{"formula": "monoclinic Pd5B", "sg": "P2_1/c", "xc": "RPBE", "RPBE adsorption energy of H [eV]": -0.26, "RPBE adsorption energy of S [eV]": -1.33, "RPBE adsorption energy difference E_ads(H) − E_ads(S) [eV]": 1.07}
{"formula": "(001) monoclinic V4Ni12Cu3Zn surface", "sg": "P2_1/m", "xc": "RPBE", "RPBE adsorption energy of H [eV]": -0.18, "RPBE adsorption energy of S [eV]": -0.95, "RPBE adsorption energy difference E_ads(H) − E_ads(S) [eV]": 0.77}
{"formula": "(0001) hexagonal Pt2Si3 surface", "sg": "P6_3/mmc", "case": "slab: large", "xc": "RPBE", "RPBE adsorption energy of H [eV]": -0.46, "RPBE Ead(CO) [eV]": -0.44, "difference in adsorption energy (H minus CO) calculated with the RPBE functional [eV]": -0.02}
{"formula": "(100) tetragonal ZrCuSi2 surface", "sg": "P4/nmm", "xc": "RPBE", "RPBE adsorption energy of H [eV]": -0.71, "RPBE adsorption energy of N [eV]": -1.23, "RPBE adsorption energy difference E_ads(H) − E_ads(N) [eV]": 0.52}
{"formula": "(0001) trigonal Mg6Ni3CdZn2Sb3Te6 surface", "sg": "P3m1", "xc": "RPBE", "RPBE adsorption energy of H [eV]": -0.24}
{"formula": "(100) monoclinic Sr3Ni2In3 surface", "sg": "C2/m", "xc": "RPBE", "RPBE adsorption energy of H [eV]": -0.25, "RPBE Ead(OH) [eV]": -1.45, "difference in adsorption energy (H minus OH) calculated with the RPBE functional [eV]": 1.20}
{"formula": "Ni26Bi15S16", "sg": "P1", "case": "(001) surface", "xc": "RPBE", "remark": "relaxed again to a volume 9% larger than its try's", "RPBE adsorption energy of H [eV]": -0.22}
{"formula": "Y2Mg2NiCuBi4", "sg": "R3m", "xc": "RPBE", "remark": "relaxed again to a volume 12% larger than its try's", "RPBE adsorption energy of H [eV]": -0.29}